Calculated properties

| formula | space group | case | functional | remark | result | observed |
|---|---|---|---|---|---|---|
| Rb2PaNp2S6 | C2/m | - | r2SCAN+rVV10 | - | crystal binding energy relative to isolated atoms 5.27 eV/atom; D_calc 5.24 g/cm3; ΔHf (incl. SOC) -1.884 eV/atom | - |
| P6/mmm TaB2(0001) on Fdd2 PdF4(100) | - | - | r2SCAN+rVV10 | - | shortest interfacial contact distance 1.88 angstrom | - |
| Rb2MnSnTe4 | Fddd | 119Sn nuclear gamma resonance (NGR) spectrum | r2SCAN+rVV10 | - | δIS (Sn, rel. to CaSnO3 or SnO2) 1.77 mm/s; Mössbauer quadrupole splitting of tin 0.08 mm/s; electric field gradient Vzz at Sn -0.88 ×10²¹ V/m²; electric field gradient asymmetry η at the tin nucleus 0.42 | - |
| Mn3B2 | P4/mbm | - | DFT (PBEsol) | - | resistivity at 300 K with current parallel to a 36 μΩ·cm; electrical resistivity along the c axis at 300 K 85 μΩ·cm | - |
| rock-salt HfC | - | - | SCAN | - | bulk modulus 255 GPa | bulk modulus 241 GPa (298 K) |
| wurtzite GaN | - | complex of an interstitial H atom and Ga-site C (H_i–C_Ga) | r2SCAN meta-GGA | - | (2+/0) level relative to the valence band maximum 1.64 eV | - |
| MnFe6Al5 | Cmmm | (010) surface, 12.0 Å film | DFT (PBEsol) | - | nearest-neighbor distance averaged over all atoms 2.419 angstrom; slab thickness between the outermost nuclei 10.42 angstrom; minimum distance between any two atoms 2.383 angstrom | - |
| Sc6BiO12(11-20) surface | R-3 | slab thickness = 9.4 Å | r2SCAN+D3(BJ)-ATM | - | γ_surf 1.51 J m⁻² | - |
| K2ThSeS2 | C2/m | Th-site Y (YTh), under the most favorable growth conditions for the defect | r2SCAN+rVV10 with HSE06 band edges | - | defect formation energy at mid-gap 0.16 eV | - |
| RuSi | P4/nmm | in the unit cell of PtSi | OFR2 | - | electronic DOS in a window of about ±0.2 eV centered on the Fermi energy 0.792 states/eV per atom; mean carrier speed at the Fermi energy 3.179 10⁵ m/s; spin polarisation in the vicinity of the Fermi level 8.88 %; largest local magnetic moment (spin contribution) 0.476 μ_B | - |
| Hf2CdN | Cmcm | - | DFT (PBEsol) | - | Debye temperature (elastic) 342.7 K | - |
| YNi8Si3 | C2/c | - | r2SCAN meta-GGA | - | shortest Ni–Si distance 2.32 angstrom; shortest Ni–Ni bond length 2.35 angstrom; shortest Y–Ni distance 2.93 angstrom | - |
| Fm-3m Ag(110) on Fd-3m Gd2Ti2O7(110) | - | - | r2SCAN+rVV10 | - | shortest interfacial contact distance 2.32 angstrom; interface dipole potential step ΔV 0.841 eV | - |
| Ti3VC2N2 | P4mm | - | MS1 | - | electronic DOS in a window of about ±0.2 eV centered on the Fermi energy 0.348 states/eV per atom | - |
| WNiRh2 | I4/mmm | - | r2SCAN meta-GGA | - | W 5d partial density of states at the Fermi level per eV per W atom 0.50; Ni 3d partial density of states at the Fermi level per eV per Ni atom 1.20; Rh 4d partial density of states at the Fermi level per eV per Rh atom 0.62 | - |
| RhPdCu6 | P4/mmm | - | r2SCAN meta-GGA | - | formation energy per atom -0.03 eV/atom | - |
| CdZnSn2O6 | R-3 | - | r2SCAN meta-GGA | - | mean atomic volume 12.2 Å³ per atom | - |
| Ba2NiGa7 | P-4m2 | - | r2SCAN meta-GGA | - | Ba 5d partial density of states at the Fermi level per eV per Ba atom 0.52; Ni 3d partial density of states at the Fermi level per eV per Ni atom 0.91; Ga 4s partial density of states at the Fermi level per eV per Ga atom 0.048; Ga 4p partial density of states at the Fermi level per eV per Ga atom 0.34 | - |
| HgZnSe2 | R3m | - | r2SCAN+rVV10 | - | effective mass of electrons in the (001) plane 0.038 mₑ; c-axis electron effective mass 0.065 mₑ | - |
| SrCrO3 | P4/mbm | - | r2SCAN+U shifted to the HSE06 gap | - | coefficient of direct absorption for 589 nm light 0.00 per μm; ideal solar cell efficiency for a 0.5 μm thick absorber with direct absorption only 14.9 % | - |
| CeAm5N6 | C2/m | - | r2SCAN meta-GGA | - | average Bader charge of Ce 1.87 e; average Bader charge of Am 1.62 e; average Bader charge of N -1.66 e | - |
| HfFePb | Pnma | - | r2SCAN meta-GGA | - | mean atomic volume 18.6 Å³ per atom | - |
| Sc4NiPd3 | P4/mmm | - | r2SCAN meta-GGA | - | mean Bader atomic volume of scandium 10.9 Å³; mean Bader atomic volume of nickel 21.4 Å³; mean Bader atomic volume of palladium 24.5 Å³ | - |
| Ba3LaInO6 | R-3c | - | HSE06 hybrid DFT | - | computed E_gap 4.56 eV | - |
| Tl2HgSnSe4 | I-42m | electrons | r2SCAN + SOC | The undoped crystal's own electrons and holes change the coefficient by 10 μV/K or more up to 10¹⁸ per cm³ at 900 K, and the second set's often at heavier doping and lower temperature too. Those values hang on the gap, and on giving electrons and holes the same relaxation time. r2SCAN usually makes a gap too narrow. HSE06 gives these bands a gap of 0.91 eV | maximum PF/τ at 300 K 12 ×10¹⁰ W/(m K² s); maximum PF/τ at 600 K 36 ×10¹⁰ W/(m K² s); maximum PF/τ at 900 K 57 ×10¹⁰ W/(m K² s) | - |
| orthorhombic Mo2C(010)/WC-type ZrTe(10-11) junction | - | - | r2SCAN+rVV10 | - | shortest interfacial contact distance 2.19 angstrom | - |
| Sr4Ta2O9 | P-3c1 | - | r2SCAN meta-GGA | - | strontium phonon band centre 146 cm⁻¹; tantalum phonon band centre 175 cm⁻¹; oxygen phonon band centre 416 cm⁻¹ | - |
| C9H11CuNO3 | P-1 | - | r2SCAN+rVV10 | - | electric field gradient Vzz at N -5.41 ×10²¹ V/m²; electric field gradient asymmetry η at the nitrogen nucleus 0.05; unsigned quadrupole coupling constant (QCC) of N 2.68 MHz; highest ν_NQR(N) 2.04 MHz; electric field gradient Vzz at Cu -6.96 ×10²¹ V/m²; electric field gradient asymmetry η at the copper nucleus 0.32 | - |
| CoNiB(010) surface | Fdd2 | slab thickness = 6.9 Å | DFT (PBEsol) | - | nearest-neighbor distance averaged over all atoms 1.928 angstrom; slab thickness between the outermost nuclei 5.657 angstrom; minimum distance between any two atoms 1.894 angstrom | - |
| YCuSe2 | Pnma | - | DFT (PBEsol) | without LO-TO splitting | highest optical phonon frequency at Γ 251 cm⁻¹ | - |
| Ca2MgF6 | P42/mnm | at 300 K | r2SCAN meta-GGA | - | lattice thermal conductivity κL 5.1 W/(m·K); κ_lat without phonon-isotope scattering 5.1 W/(m·K); lattice thermal conductivity at a crystallite size of 100 nm 4.4 W/(m·K); thermal diffusivity of the lattice 2.0 mm²/s; heat capacity at constant volume (Cv) 2.53 MJ/(m³ K); anharmonic phonon line width in % of frequency (heat-capacity-weighted average) 2.8 | - |
| LaMg11Ag | C2/m | - | r2SCAN meta-GGA | - | La 5d partial density of states at the Fermi level per eV per La atom 1.31; La 4f partial density of states at the Fermi level per eV per La atom 0.086; Ag 4d partial density of states at the Fermi level per eV per Ag atom 0.022 | - |